{"formula": "K2O9Si3Ti", "sg": "No. 176", "xc": "PBEsol, on the structure from HSE06", "PBEsol high-frequency dielectric constant": 3.18}